{"formula": "FeAuS2", "sg": "I-42d", "xc": "DFT-r2SCAN", "volume of the unit cell (16 atoms) [Å³]": 325.1}
{"formula": "orthorhombic CuLaBaTe3", "sg": "#62", "xc": "DFT-r2SCAN", "cell volume (Z = 4) [Å³]": 815.8}